Calculated properties

crystal & space group & method & result \\
\hline
InSc2AlO5 & P3m1 & LDA+U & unit-cell volume 112.6 Å³; number of formula units Z 1 \\
YNbN2S & P-6m2 & PET-OMat-S (machine-learned potential) & volume of the conventional unit cell 151.5 Å³; number of formula units Z 2 \\